Calculated properties

When Ni7Nb (space group Fm-3m) is calculated with DFT-LDA, the magnetic moment per formula unit is 0.00 μB. When ScB3O6 (space group C2) is calculated with r²SCANh, the magnetic moment per formula unit is 0.00 μB. We ran r²SCAN+U+rVV10 on PuMnRbBr6 (space group P-31c) and found that its magnetic moment per formula unit is 0.00 μB. When C15 Al2Pu is calculated with DFT (r2SCAN) (remark: not the ground state), the magnetic moment per formula unit is 5.77 μB. When Cu7Li11Sb2 (space group P-3m1) is calculated with DFT (r2SCAN), the magnetic moment per formula unit is 0.00 μB. When Y2AgKF8 (space group P21/m) is calculated with DFT (r2SCAN), the magnetic moment per formula unit is 0.00 μB. We ran r²SCAN+rVV10 on AlInTe2 (space group R3m) and found that its magnetic moment per formula unit is 0.00 μB. When Mg4BaGeAs2 (space group P4/mmm) is calculated with r²SCAN+rVV10, the magnetic moment per formula unit is 0.00 μB. When Sc2CoAgC (space group P4/mmm) is calculated with DFT (r2SCAN), the magnetic moment per formula unit is 0.00 μB. We ran r²SCAN+rVV10 on Pt3Li4Si (space group R32) and found that its magnetic moment per formula unit is 0.00 μB. When La2Gd2O3N (space group Pm) is calculated with DFT (r2SCAN) (remark: another spin order may be lower), the magnetic moment per formula unit is 13.75 μB. We ran LDA+SOC on FeHf3 (space group P4/mmm) and found that its magnetic moment per formula unit is 0.22 μB. We ran DFT (r2SCAN) on Sn4Pt9Rh15 (space group R-3m) and found that its magnetic moment per formula unit is 0.00 μB. When FeMoGe (space group P-62m) is calculated with DFT (r2SCAN) (remark: not the ground state), the magnetic moment per formula unit is 2.73 μB. When Sr2MgO2Cl2 (space group I4/mmm) is calculated with r²SCAN+rVV10, the magnetic moment per formula unit is 0.00 μB. When CoPt2Fe (space group Pmmm) is calculated with DFT (PBEsol) (remark: another spin order may be lower), the magnetic moment per formula unit is 5.50 μB. We ran revPBE+D3 on iron thiophosphate (FePS3) (space group C2/m) (remark: D3 may have made this false; in its own antiferromagnetic order) and found that its magnetic moment per formula unit is 0.00 μB. When Ga4Zn7Y3 (space group C2/m) is calculated with MS2, the magnetic moment per formula unit is 0.00 μB. We ran DFT (PBE) on CuRh (space group Pm-3m) (remark: another spin order may be lower) and found that its magnetic moment per formula unit is 0.99 μB. When Nb7Cu3O19 (space group C2) is calculated with r²SCAN+U, the magnetic moment per formula unit is 0.00 μB. We ran r²SCAN+rVV10 on ZrIn2Br3Cl3 (space group R3) and found that its magnetic moment per formula unit is 0.00 μB. When NiBa2N2 (space group I4/mmm) is calculated with r²SCAN+rVV10 (remark: other calculations of this phase find no net moment), the magnetic moment per formula unit is 2.0 μB. We ran r²SCAN+U+rVV10 on WMoCl6 (space group C2) and found that its magnetic moment per formula unit is 0.00 μB. We ran DFT-LDA on FeS (space group P-6m2) (remark: not the ground state) and found that its magnetic moment per formula unit is 1.77 μB.